| crystal | space group | system | method | longest O–X distance (X = first-shell neighbor) [Å] |
|---|---|---|---|---|
| TiSi2O6 | C2, monoclinic | +2.4% uniaxial strain along [010] | r²SCAN | 1.809 |